DFT results

Q: What does r2SCAN+D4 give for Cu4SI2 (P-3m1)?
A: The cell volume V is 146.2 Å³ and the number of formula units Z is 1.